Simulation summary

| crystal | symmetry | theory | result |
|---|---|---|---|
| LaPdAuIn | R3m | DFT (r2SCAN) | λ at the reflectance dip 460 nm; reflectivity at the dip wavelength 34 % |
| TiAl2 on Si(111) | - | DFT (r2SCAN) | γ_int 0.88 J m⁻² |
| Pt5Au | P4/mmm | DFT (r2SCAN) | nearest-neighbour Pt–Pt distance 2.78 Å; nearest-neighbour Au–Au distance 2.80 Å |
| TiNbB2(001) surface | Amm2, No. 38 | DFT (r2SCAN) | meta-GGA (r2SCAN) adsorption energy for *H -0.97 eV; ΔE_OH* (r2SCAN) -2.08 eV; ΔE(H*) − ΔE(OH*) computed with r2SCAN 1.11 eV |
| CsBiCuBr6 | P1, No. 1 | r²SCAN+U+rVV10 | magnitude of the Cu spin magnetic moment with spin-orbit coupling 0.46 μB; net μ_spin (SOC) 0.99 μB per formula unit |
| C18H18Cl2N2 | P2_1/c, No. 14 | r²SCAN+rVV10 | magnitude of CQ(Cl) 67.1 MHz; highest ν_NQR(Cl) 33.6 MHz |
| Cu2BeSnTe4 | I-4, No. 82 | r²SCANh | computed band gap 0.81 eV |
| Sc2(CN2)3 | R-3c, No. 167 | DFT (r2SCAN) | high-frequency dielectric constant 4.32; min ω_opt(Γ) 76 cm^-1; maximum phonon frequency ω_max at Γ (with NAC) 2275 cm^-1 |